First-principles data

- NiBi6Br (space group Cm): r²SCAN+rVV10 unit-cell volume (Z = 4) 1010 Å³
- Cs2F6Pu (space group P-3m1, trigonal): r²SCAN+U unit-cell volume 186.8 Å³, number of formula units Z 1
- Ga2GeIr2 (space group P-3m1, trigonal): MACE-MPA-0 (machine-learned potential) (remark: doubtful: it relaxed to a cell whose proportions differ from the given one's by over 8%) unit-cell volume (Z = 1) 81.70 Å³, volume per atom 16.34 Å³
- cubic perovskite CaMoO3: DFT-r2SCAN unit-cell volume (5 atoms) 60.75 Å³, volume per atom 12.15 Å³
- N3Na (space group Immm, orthorhombic): DFT-HSE06 unit-cell volume (Z = 2) 131.3 Å³
- Cs2I6Te (space group Fm-3m, cubic): DFT (LDA) unit-cell volume (Z = 4) 1461 Å³
- InNbRu2 (space group I4/mmm, tetragonal): r²SCAN+SOC unit-cell volume (8 atoms) 127.4 Å³, volume per atom 15.93 Å³
- As2Cs8NbS6Ta (space group P1, triclinic): HSE06+D3 unit-cell volume 626.0 Å³, number of formula units Z 1, volume per atom 34.78 Å³
- Cs2LiGaBi2 (space group Ibam): r²SCAN+rVV10 unit-cell volume 870.0 Å³, number of atoms in the cell 24
- In2PSb (space group P-4m2): vdW-DF3-opt2 unit-cell volume 98.03 Å³, number of formula units Z 1, volume per atom 24.51 Å³
- TlI-type BrTl: vdW-DF-cx unit-cell volume 259.5 Å³, number of formula units Z 4
- AlZn2 (space group Cmcm, orthorhombic): SevenNet-l3i5 (machine-learned potential) (remark: doubtful: it relaxed to a cell whose proportions differ from the given one's by over 8%) unit-cell volume (Z = 4) 191.3 Å³
- SiSn (space group R-3m, rhombohedral): DFT (LDA) unit-cell volume (hexagonal axes) 315.7 Å³, number of formula units Z 6
- In3Al2GaS2Se4 (space group Cm): SevenNet-l3i5+D3(BJ) (machine-learned potential) unit-cell volume 623.2 Å³, number of atoms in the cell 24, volume per atom 25.97 Å³
- B3NO10Pb3 (space group Pnma, orthorhombic): AM05 unit-cell volume 958.1 Å³, number of atoms in the cell 68
- As4S7 (space group P21, monoclinic): r²SCAN+D4 unit-cell volume 654.1 Å³, number of atoms in the cell 22
- Ga2LaO6Y (space group Pmn21, orthorhombic): DFT-r2SCAN unit-cell volume 229.0 Å³, number of atoms in the cell 20
- HgNpCl3 (space group P-1): r²SCAN+rVV10 unit-cell volume (Z = 2) 298.1 Å³
- Ba2O6SnTi (space group Fm-3m, cubic): DFT-PBE unit-cell volume 555.2 Å³, number of atoms in the cell 40
- Pd2TiIn (space group Fm-3m): vdW-DF3-opt2 unit-cell volume 262.1 Å³, number of formula units Z 4, volume per atom 16.38 Å³
- Ni7Ge (space group P-6m2): PET-OMat-S (machine-learned potential) unit-cell volume (Z = 1) 88.58 Å³
- CdGeO6Te (space group P312, trigonal): DFT-HSE06 unit-cell volume (9 atoms) 107.9 Å³
- LiVMoO6 (space group Ama2): DFT-PBE unit-cell volume 1331 Å³, number of formula units Z 4
- In2Ni6Sc3Zn (space group Immm, orthorhombic): SevenNet-0 (machine-learned potential) unit-cell volume 358.0 Å³, number of formula units Z 2, volume per atom 14.92 Å³
- Se3Sn (space group P4/mmm, tetragonal): LAK unit-cell volume (Z = 1) 104.3 Å³
- B2 AuY (space group Pm-3m): PET-OMat-S (machine-learned potential) unit-cell volume 46.80 Å³, number of atoms in the cell 2
- Al2AsGa3Sb4 (space group R3m, rhombohedral): PET-OMAD-S (machine-learned potential) unit-cell volume (hexagonal axes) 828.1 Å³, number of atoms in the cell 30, volume per atom 27.60 Å³
- CuGaHg2S4 (space group I-42m, tetragonal): DFT-HSE06 unit-cell volume (16 atoms) 356.4 Å³
- AgAu6In2 (space group C2/m, monoclinic): SevenNet-l3i5 (machine-learned potential) unit-cell volume 347.8 Å³, number of formula units Z 2
- GeN2Zn (space group R-3m, rhombohedral): TM unit-cell volume (hexagonal axes, Z = 3) 158.4 Å³
- SrZrSb (space group I4/mmm): SevenNet-l3i5 (machine-learned potential) unit-cell volume 355.3 Å³, number of atoms in the cell 12, volume per atom 29.61 Å³
- Zn4S3Te (space group Cm): Stillinger-Weber (force field) unit-cell volume 355.2 Å³, number of atoms in the cell 16